Simulation summary

Within r2SCAN+U, orthorhombic CuCr2WO8 [Cmmm, #65] is found to have a site moments (Cu) of -0.90 μB, a site moments (Cr) of 2.00 μB and a site moments (W) of 0.08 μB.